Calculated properties

FeMn4In5 [P4/mmm] by r2SCAN meta-GGA (remark: another spin order may be lower) => net magnetic moment 16.27 μB per formula unit
Ca3MgSe4 [Cmmm] by r2SCAN+rVV10 => net magnetic moment 0.00 μB per formula unit
LiPdGe [P63/mmc] by r2SCAN meta-GGA => magnetic moment per formula unit 0.00 μB
IrLaSr [Pnma] by r2SCAN meta-GGA => magnetic moment 0.00 μB per formula unit
NaLuVO4 [I4mm] by DFT (PBE) (remark: another spin order may be lower) => total magnetic moment 0.81 μB/formula unit
CoFe10Mn [P-1] by HISS (remark: another spin order may be lower) => net magnetic moment 34.38 μB/formula unit
rhombohedral dichromium triselenide [R-3] by r2SCAN meta-GGA => magnetic moment 6.0 μB per formula unit
Ca2Co2GeN [Immm] by r2SCAN meta-GGA => magnetic moment per formula unit 0.00 μB
LaB3O6 [C2/c] by r2SCAN+rVV10 => net magnetic moment 0.00 μB/formula unit
Fe4GaGeMn2 [Amm2] by MS-PBEl (remark: another spin order may be lower) => magnetic moment 9.73 μB per formula unit
GdAlO3 [R-3c] by DFT (PBE) (remark: other calculations of this phase find no net moment) => total spin moment per formula unit 7.0 μB
BFN [P4/mmm] by DFT (PBEsol) (remark: other calculations of this phase find no net moment) => total magnetization 3.91 μB per formula unit